First-principles data

Crystal  Space group  Functional  Volume of the unit cell [Å³]  Number of formula units Z
cubic Li-Au-Sn compound Li2AuSn  F-43m  TPSS  275.7  4